Simulation summary

Fe2Ni8Pd in C2/m by r2SCAN+SOC -> net spin magnetization 1.14 T
As2CaMnPd in I-4m2 by r2SCAN+SOC -> net spin magnetization 0.47 T
Ni4Rh3 in I4/mmm by r2SCAN+SOC -> net spin magnetization 0.83 T
CsK2V3F12 in P-1 by r2SCAN+SOC -> net spin magnetization 0.23 T
BaF6FeLi in P312 by r2SCAN+SOC -> net spin magnetization 0.44 T
IrNi4W in F-43m by r2SCAN+SOC -> net spin magnetization 0.31 T
C4H14MnN8O6 in P-1 by r2SCAN+SOC -> net spin magnetization 0.19 T
IrNiRhV in Pmmm by r2SCAN+SOC -> net spin magnetization 0.14 T
NiPd5 in R32 by r2SCAN+SOC -> net spin magnetization 0.36 T
Co2CrGe in Fm-3m by r2SCAN+SOC -> net spin magnetization 1.01 T
NiPt12Rh3 in P4/mmm by r2SCAN+SOC -> net spin magnetization 0.35 T
KCrF6 in R-3 by r2SCAN+SOC -> net spin magnetization 0.11 T
Cl6Na3V in C2 by r2SCAN+SOC -> net spin magnetization 0.10 T
CrF6LiSr in P312 by r2SCAN+SOC -> net spin magnetization 0.29 T
AlB2Fe6 in Immm by r2SCAN+SOC -> net spin magnetization 1.77 T
MnNi9Sn2 in P4/mmm by r2SCAN+SOC -> net spin magnetization 0.54 T
TaNbMnB4 in Imm2 by r2SCAN+SOC -> net spin magnetization 0.44 T
FeNi2Rh in I4/mmm by r2SCAN+SOC -> net spin magnetization 1.35 T